hexagonal MoC (10-11) on rhombohedral CaGa<sub>2</sub>As<sub>2</sub> (10-14) by r2SCAN+rVV10 (remark: this method failed a lab check: work of separation) => work of separation per unit area 1.83 J/m^2
cubic HfW<sub>2</sub> (100) on rock-salt PaN (100) by r2SCAN+rVV10 => work of separation per unit area 3.48 J/m^2, minimum distance across the interface d<sub>min</sub> 2.11 Å, contact potential 1.48 eV
hexagonal Hf (0001) on rhombohedral Bi (01-12) by r2SCAN+rVV10 => work of separation per unit area 2.50 J/m^2, minimum distance across the interface d<sub>min</sub> 3.03 Å, contact potential 0.58 eV
fluorite-type PtIn<sub>2</sub> (111) on WC-type MoP (0001), lattice match 3 by r2SCAN+rVV10 => work of separation per unit area 2.76 J/m^2, minimum distance across the interface d<sub>min</sub> 2.62 Å, contact potential -0.0332 eV
hexagonal BN (0001) on hexagonal CdS (10-10), lattice match 2 by r2SCAN+rVV10 => work of separation per unit area 0.271 J/m^2, minimum distance across the interface d<sub>min</sub> 3.25 Å, interface dipole potential -0.393 eV
rhombohedral CaPtF<sub>6</sub> (01-12) on rhombohedral CaSnF<sub>6</sub> (01-12) by r2SCAN+rVV10 => work of separation per unit area 0.949 J/m^2, minimum distance across the interface d<sub>min</sub> 2.23 Å, interface dipole potential -0.00904 eV
Immm CsS(011) on F-43m ZnSe(110) by r2SCAN+rVV10 => work of separation per unit area 0.372 J/m^2, minimum distance across the interface d<sub>min</sub> 2.48 Å, interface dipole potential -2.04 eV
tetragonal TiGa<sub>3</sub> (001) on kesterite Cu<sub>2</sub>ZnGeTe<sub>4</sub> (001) by r2SCAN+rVV10 (remark: this method failed a lab check: work of separation) => work of separation per unit area 1.72 J/m^2
tetragonal Mo<sub>5</sub>Si<sub>3</sub> (101) on orthorhombic Cu<sub>2</sub>GeTe<sub>3</sub> (121) by r2SCAN+rVV10 => work of separation per unit area 2.58 J/m^2, minimum distance across the interface d<sub>min</sub> 2.56 Å, contact potential -0.0854 eV
cubic MnS (100) on anti-Ruddlesden-Popper Ca<sub>4</sub>P<sub>2</sub>O (001) by r2SCAN+rVV10 => work of separation per unit area 0.77 J/m^2, minimum distance across the interface d<sub>min</sub> 2.45 Å, interface dipole potential 0.96 eV
tetragonal MnGa (101) on hexagonal SrAg<sub>5</sub> (10-10) by r2SCAN+rVV10 => work of separation per unit area 1.77 J/m^2, minimum distance across the interface d<sub>min</sub> 2.61 Å, contact potential 0.46 eV
cubic BaF<sub>2</sub> (111) on cubic InAs (111)A, lattice match 2 by r2SCAN+rVV10 => work of separation per unit area 0.640 J/m^2, minimum distance across the interface d<sub>min</sub> 2.34 Å, interface dipole potential -1.09 eV
LaCrO3(100) with a LaFeO3(100) overlayer by r2SCAN+rVV10 => work of separation per unit area 3.22 J/m^2, minimum distance across the interface d<sub>min</sub> 1.96 Å, interface dipole potential 0.273 eV
paraelectric BaAl<sub>2</sub>O<sub>4</sub> (0001) on orthorhombic GeS (100) by r2SCAN+rVV10 => work of separation per unit area 0.730 J/m^2, minimum distance across the interface d<sub>min</sub> 1.92 Å, interface dipole potential -2.75 eV
orthorhombic YAlO<sub>3</sub> (001) on tetragonal CuGaS<sub>2</sub> (110), lattice match 2 by r2SCAN+rVV10 => work of separation per unit area 1.40 J/m^2, minimum distance across the interface d<sub>min</sub> 1.90 Å, interface dipole potential -1.10 eV
L12 HfIr<sub>3</sub> (100) on orthorhombic CoB (210) by r2SCAN+rVV10 => work of separation per unit area 5.54 J/m^2, minimum distance across the interface d<sub>min</sub> 2.04 Å, contact potential -0.48 eV
rhombohedral SrZrN<sub>2</sub> (10-14) on scheelite CaWO<sub>4</sub> (112) by r2SCAN+rVV10 => work of separation per unit area 1.06 J/m^2, minimum distance across the interface d<sub>min</sub> 2.37 Å
Ni(111) on LiF(001) (rock salt structure) by r2SCAN+rVV10 (remark: this method failed a lab check: a work of adhesion's change between two substrates) => interface separation energy 0.400 J/m^2, interfacial work of adhesion (bounded above by 2γ of the metal) 0.404 J/m^2, Young contact angle θ<sub>Y</sub> 147 °
orthorhombic GeSe (100) on cubic InSb (110) by r2SCAN+rVV10 => work of separation per unit area 0.27 J/m^2, minimum distance across the interface d<sub>min</sub> 3.14 Å, interface dipole potential 0.25 eV
trigonal MgBe<sub>2</sub>N<sub>2</sub> (10-11) on hexagonal GaN (10-10) by r2SCAN+rVV10 => work of separation per unit area 1.68 J/m^2, minimum distance across the interface d<sub>min</sub> 1.58 Å, interface dipole potential -1.56 eV
bcc Mo (100) on rhombohedral GeTe (11-20) by r2SCAN+rVV10 (remark: this method failed a lab check: work of separation) => work of separation per unit area 3.25 J/m^2
Cu(111) on W2C(101) (ζ-Fe2N structure) by r2SCAN+rVV10 => interface separation energy 3.44 J/m^2, interfacial work of adhesion (bounded above by 2γ of the metal) 3.44 J/m^2, interfacial distance 1.76 Å
rhombohedral TlBiTe<sub>2</sub> (10-14) on tetragonal InGaP<sub>2</sub> (112) [zincblende (110)] by r2SCAN+rVV10 => work of separation per unit area 0.476 J/m^2, minimum distance across the interface d<sub>min</sub> 2.51 Å, interface dipole potential -0.588 eV
CsCl-type HoHg (111) on tetragonal Hf<sub>2</sub>Ge (112) by r2SCAN+rVV10 => work of separation per unit area 3.15 J/m^2, minimum distance across the interface d<sub>min</sub> 2.74 Å, contact potential -0.871 eV